| Crystal | Symmetry | System | Functional | Remark | Result |
|---|---|---|---|---|---|
| KNaEuNbO5 | P4/nmm | - | r²SCAN | - | electron mass (in the ab plane) 8.9 m_e |
| cubic F3Mg3N | #221 | - | r²SCAN | - | mean on site force constant (Mg) 174 N/m; mean on site force constant (N) 270 N/m; mean on site force constant (F) 94 N/m |
| P63/mmc LiNbO2(0001) on P42/mnm TiO2(110) | - | - | r2SCAN+rVV10 with HSE06 band edges | - | valence offset (film less substrate) 3.05 eV; conduction offset (film less substrate) 2.03 eV |
| orthorhombic N3Sc2Zr | #71 | (001) face, terminated by a half layer of ZrN over ScN | r²SCAN | - | surface energy 2.2 J/m2 |
| orthorhombic Ba2MgS3 | #62 | evaluated at temperature T = 600 K | r2SCAN+rVV10 | - | lattice thermal conductivity within one 100 nm grain (a) 0.91 W/(m K); lattice thermal conductivity within one 100 nm grain (b) 1.4 W/(m K); lattice thermal conductivity within one 100 nm grain (c) 0.73 W/(m K) |
| HfZrSnC | P63mc | - | r²SCAN | - | band centre from the Fermi level (filled shells, Sn 5p) -3.20 eV; electrons per atom (filled shells, C 2p) 3.3; band centre from the Fermi level (filled shells, C 2p) -3.71 eV |
| AuZn5 | P4/mmm | - | r²SCAN | - | volume 15 Å³/atom |
| orthorhombic BiLa4Te3 | #65 | - | r2SCAN+rVV10 | - | field gradient Vzz (Bi) -1.71 ×10²¹ V/m²; field gradient's asymmetry (Bi) 0.23; quadrupole coupling size (Bi) 17.4 MHz; highest NQR line (Bi) 2.89 MHz |
| tetragonal Pt5Rh3 | #123 | - | r²SCAN | - | mean Bader basin volume (Rh) 13.4 Å³; mean Bader basin volume (Pt) 15.6 Å³ |
| CaMn3Ge | I4/mmm | - | r²SCAN | - | largest atomic moment 3.94 μB; magnetisation 0.06 T; size of the spin polarisation at Fermi level 7 %; lead of parallel spins over the best other order -268 meV per magnetic atom |
| monoclinic AlCoH2O4 | #8 | - | vdW-DF-cx | doubtful | electron effective mass 0.61 m_e |
| rhombohedral C2N2Nb2TaTi | #166 | - | r²SCAN | - | bulk modulus 314 GPa |